Na2CrTi2Se6 (P-1) was studied in r2SCAN, where its rms atomic displacement of sodium per Cartesian direction at 298 K equals 0.145 Å, its rms atomic displacement of chromium per Cartesian direction at 298 K equals 0.092 Å, its rms atomic displacement of titanium per Cartesian direction at 298 K equals 0.108 Å and its rms atomic displacement of selenium per Cartesian direction at 298 K equals 0.097 Å.
Within r2SCAN+rVV10 with HSE06 band edges, Fm-3m Al(100) on C2/m Y2Si2O7(110) (remark: this method failed a lab check: a barrier's change between two metals on one substrate) is found to have an n-type SBH of 1.62 eV and a p-type SBH of 4.99 eV.
magnesium zinc oxide (MgZn2O3) (Cc) (at 600 K) was studied in r2SCAN, where its lattice thermal conductivity along the a axis within a single 100 nm grain equals 7.4 W/m·K, its b-axis κ_ph within one 100 nm crystallite equals 6.5 W/m·K and its intragranular κ_lat along the c axis (grain size 100 nm) equals 7.7 W/m·K.
strontium magnesium vanadium oxide (SrMg14VO16) (Pmmm) was studied in r2SCAN+U, where its phonon free energy at 50 K equals 68 meV atom⁻¹, its phonon free energy at 100 K equals 67 meV atom⁻¹, its phonon free energy at 200 K equals 61 meV atom⁻¹, its phonon free energy at 298 K equals 48 meV atom⁻¹, its phonon free energy at 600 K equals -28 meV atom⁻¹ and its phonon free energy at 1000 K equals -185 meV atom⁻¹.
Within rev-vdW-DF2, Br3F (Cmc2_1) (at 4 GPa) is found to have a cell volume per atom of 23 A^3/atom.
Within HSE06, antisite N on the B sublattice in h-boron nitride (remark: the host may rearrange around N_B(-1); shallow levels aren't counted) is found to have a minimum stable defect charge q of -1 e.
Within HSEsol, zinc-blende cadmium selenide (-1.2% biaxial strain in the (110) plane) is found to have a calculated smallest direct gap of 1.328 eV. Measurements on unstrained CdSe (sphalerite, F-43m) find a band gap of 1.7 eV (300 K, direct).
Antisite Ta on the Y sublattice in weberite-type TaY3O7 (C222_1) (site 8c at 0.23 0.27 0.26) was studied in r2SCAN with HSE06 band edges (remark: further charges may be stable), where its 0–0 transition energy for hole capture starting from charge state 0 equals 3.71 eV, its Franck-Condon shift d_FC for capture of a hole by a center of charge 0 equals 1.12 eV, its average phonon energy for hole capture in charge state 0 equals 52 meV, its lower limit of the Huang-Rhys parameter for hole capture at q = 0 equals 21.3 and its PL band maximum ħω_max for radiative capture of a VBM hole in charge state 0 equals 2.59 eV.
Holes in Ba2Ca2P2S (I4/mmm) was studied in HSE06 + SOC, where its Seebeck coefficient α for a doping density of 1e+18/cm³ at 300 K equals 564 μV/K, its Seebeck coefficient α for a doping density of 1e+19/cm³ at 300 K equals 366 μV/K and its Seebeck coefficient α for a doping density of 1e+20/cm³ at 300 K equals 171 μV/K.
Within r2SCAN, the Hf-Ti-Sn compound HfTi6Sn6 (P6/mmm) is found to have a Hf-site V_zz of -10.6 ×10²¹ V/m², an asymmetry parameter η of the Hf EFG tensor of 0.00, a Hf quadrupolar coupling constant C_Q (absolute value) of 864 MHz, a highest ν_NQR(Hf) of 185 MHz, a Ti-site V_zz of -3.98 ×10²¹ V/m² and an asymmetry parameter η of the Ti EFG tensor of 0.50.
The (0 1 0) face of arsenopyrite-type OsAsS was studied in r2SCAN, where its surface energy equals 1.5 J m-2.
Within G0W0@r2SCAN, yttrium oxysulfide (P6_3/mmc) is found to have a smallest direct energy gap from single-shot GW with r²SCAN orbitals and eigenvalues of 4.77 eV and a G₀W₀/r²SCAN gap difference E_g(direct) − E_g(fundamental) of 0.03 eV.
Within B3LYP, In3Al2P2Sb3 (R3m) is found to have a cell volume per atom of 30 A^3/atom.
the Nb-Rh-Pd compound Nb2Rh3Pd3 (Pmmm) was studied in r2SCAN, where its cell volume per atom equals 15 A^3/atom.
LiF (Fm-3m) was studied in B3LYP, where its highest Γ phonon frequency (with NAC) equals 641 1/cm and its LO phonon frequency at Γ equals 641 1/cm. When LiF (Fm-3m) is measured, the zone-centre LO phonon is 665 cm⁻¹ (infrared optical spectra).
Within r2SCAN, iridium germanide (Ir4Ge5) (P-4c2) is found to have a m_e* in the ab plane of 0.70 m0 and an electron effective mass along c of 0.46 m0.
RbAuN12 (C2/c) was studied in r2SCAN, where its valence-band separation E_v1 − E_v2 equals 0.00 eV.
The (010) surface of Na6CdGe2 (C2/m) (10.4 Å film) was studied in MGGAC, where its E_vac − E_CBM equals 3.1 eV.
The (0 1 0) face of aluminum molybdenum oxide (AlMoO4) (Cmmm) (O-terminated, with AlMoO2 beneath, from the bulk band edges) was studied in r2SCAN+U, where its E_vac − E_CBM equals 5.2 eV.
Within r2SCAN shifted to the HSE06 gap, olivine-type Mn2SiS4 (Pnma) is found to have a calculated E_onset − E_g of 0.57 eV, an E_onset (direct absorption, α = 10/μm) of 3.57 eV, a direct absorption coefficient at 589 nm of 0.00 per μm and a limiting efficiency of a 0.5-micrometre-thick solar cell based on the direct absorption spectrum of 3.4 %.
Within WC, Co3InC (Pm-3m) is found to have an electronic density of states near the Fermi level (within about 0.4 eV) of 0.882 states/eV per atom.
Within r2SCAN, alpha-ZrBa2F8 is found to have a κ_L along a at 300 K (BTE, r2SCAN) of 0.88 W/m·K, a κ_ph(300 K) parallel to b from the Peierls–Boltzmann equation at the r²SCAN level of 1.38 W/m·K, a lattice contribution to the c-axis thermal conductivity at 300 K from Boltzmann transport theory at the r2SCAN level of 1.29 W/m·K, a κ-weighted median phonon MFP (r2SCAN, BTE, 300 K) of 10.6 nm, an isotopically pure average lattice thermal conductivity at 300 K (r2SCAN, BTE) of 1.19 W/m·K and a four-phonon contribution to the total scattering rate of heat-carrying phonons at 300 K (BTE, r2SCAN) of 11.9 %.
Within r2SCAN, bismuth tungsten oxide (Bi14WO24) (P1) is found to have an electron polaron level below the CBM of 1.37 eV, a stabilization energy due to electron self-trapping of 0.14 eV and a depth of the self-trapped electron level on Bi of 1.37 eV.
Within r2SCAN + SOC, hole-type charge carriers in silver rhodium selenide (AgRhSe2) (R-3m) (remark: The undoped crystal's own electrons and holes change the coefficient by 10 μV/K or more up to 10¹⁸ per cm³ at 300 K, up to 10²⁰ at 600 K and up to 10²⁰ at 900 K, and the second set's often at heavier doping and lower temperature too. Those values, of which some even have their sign reversed, hang on the gap, and on giving electrons and holes the same relaxation time. r2SCAN usually makes a gap too narrow. HSE06 gives these bands a gap of 0.70 eV) is found to have a Seebeck coefficient α for a doping density of 1e+18/cm³ at 300 K of 523 μV/K, a Seebeck coefficient α for a doping density of 1e+19/cm³ at 300 K of 421 μV/K, a Seebeck coefficient α for a doping density of 1e+20/cm³ at 300 K of 229 μV/K and a Seebeck coefficient α for a doping density of 1e+21/cm³ at 300 K of 70 μV/K.
Within HSE06, α-dysprosium(III) sulfide (remark: 4f levels left out) is found to have a calculated band gap of 1.5 eV. In experiments on it, the band gap is 1.77 eV (orthorhombic).
the Ba-Sr-Pd-Ag compound BaSrPdAg (F-43m) was studied in r2SCAN, where its mean atoms-in-molecules (AIM) basin volume for Ba equals 27.4 Å3, its mean atoms-in-molecules (AIM) basin volume for Sr equals 21.1 Å3, its mean atoms-in-molecules (AIM) basin volume for Pd equals 35.8 Å3 and its mean atoms-in-molecules (AIM) basin volume for Ag equals 33.4 Å3.
Mo migration by the interstitial mechanism in ZnTe (zinc-blende, charge 0) was studied in RPA+ on r2SCAN's orbitals (remark: The search reached its limit of time before it had tried every likely hop, so a lower path is likelier than usual; At the highest saddle the closed shell isn't the lowest electronic state; If the spin changes on the way, to 4 unpaired electrons, the barrier in r2SCAN could be as low as 0.58 eV; If the spin changes on the way, to 4 unpaired electrons, the barrier in HSE06 could be as low as 0.59 eV; If the spin changes on the way, to 2 unpaired electrons, the barrier in r2SCAN in the smaller cell could be as low as 1.16 eV; this method missed its lab check), where its migration barrier in all three dimensions equals 1.99 eV.
Within r2SCAN, V2C (Pbcn) is found to have an imaginary part of the dielectric constant due to interband transitions at 3 eV of 19 and an imaginary part of the dielectric constant due to interband transitions at 5 eV of 9.7.
C9H11NOS (P-1) was studied in r2SCAN+rVV10, where its distance between the nearest carbon and hydrogen atoms equals 1.08 Å, its distance between the nearest carbon and nitrogen atoms equals 1.16 Å, its distance between the nearest carbon and oxygen atoms equals 1.24 Å, its shortest C–C bond length equals 1.35 Å and its distance between the nearest carbon and sulfur atoms equals 1.71 Å.
the Au-Cu-In compound Au2CuIn (Pmmn) was studied in r2SCAN, where its enthalpy of formation equals -0.1 eV atom⁻¹.
GaLaOS2 (Pca2_1) was studied in r2SCAN, where its conduction-band effective mass equals 1.46 m0.
monolayer WSSe (Se side down) on AuAl2(111) was studied in r2SCAN+rVV10, where its unrelaxed work of separation W_sep equals 0.489 J m-2, its interface distance d equals 2.756 Å, its contact work function equals 4.419 eV and its change in E_vac after adding the 2D layer equals 0.455 eV.